Computed values

| compound | space group | method | cell volume (10 atoms) [Å³] | volume per atom [Å³] |
|---|---|---|---|---|
| GaInSe$_3$ | #194 | r2SCAN meta-GGA | 248.8 | 24.88 |